| compound | space group | functional | result |
|---|---|---|---|
| Ba24Sr11TiO36 | P1 | r2SCAN | unit-cell volume (72 atoms) 1423 Å³; volume per atom 19.76 Å³ |
| NiMnCrO4 | Imma | r²SCAN+U | unit cell volume (28 atoms) 291.2 Å³; volume per atom 10.40 Å³ |
| GeSiO<sub>4</sub> | Cmmm, #65 | MACE-MPA-0 (machine-learned potential) | cell volume V 106.4 Å³; number of formula units Z 2; volume per atom 8.870 Å³ |
| Cd4HgZnS6 | P3m1 | PET-OMAD-S (machine-learned potential) | volume of the conventional unit cell 286.9 Å³; number of formula units Z 1 |
| SiGe | P21 | GFN1-xTB (tight binding) | volume of the conventional unit cell (12 atoms) 255.2 Å³ |
| In<sub>2</sub>SbP | P-4m2, #115 | PBEsol | cell volume 119.1 Å³; number of atoms in the cell 4 |
| AuBC<sub>4</sub>N<sub>4</sub> | P-43m, #215 | OFR2 | volume of the unit cell (Z = 1) 181.7 Å³ |
| Sn<sub>2</sub>TeS | P4/mmm, #123 | TPSS | unit cell volume 115.4 Å³; number of formula units Z 1 |
| spinel sodium wolframate | - | vdW-DF2 | cell volume V (Z = 8) 793.5 Å³ |
| trilithium antimonide | Pm-3n, #223 | PBEsol | conventional cell volume (Z = 2) 140.0 Å³; volume per atom 17.50 Å³ |
| B2 zirconium cobalt | Pm-3m, #221 | r2SCAN | volume of the unit cell (Z = 1) 33.06 Å³ |
| Pb<sub>3</sub>(B<sub>3</sub>O<sub>7</sub>)(NO<sub>3</sub>) | Pnma, #62 | LDA | cell volume V 869.7 Å³; number of formula units Z 4; volume per atom 12.79 Å³ |
| PdSe2 | Pa-3 | vdW-DF-cx | unit cell volume 236.1 Å³; number of atoms in the cell 12; volume per atom 19.68 Å³ |
| Mg2CuInSe4 | I-42m | r2SCAN | volume of the conventional unit cell 406.9 Å³; number of formula units Z 2 |
| NbW<sub>2</sub>Mo<sub>4</sub> | I4mm, #107 | PET-OMAD-S (machine-learned potential) | cell volume V (14 atoms) 220.1 Å³ |
| Rb<sub>4</sub>Br<sub>2</sub>IClF<sub>4</sub> | Amm2, #38 | PBEsol | unit cell volume 641.0 Å³; number of atoms in the cell 24 |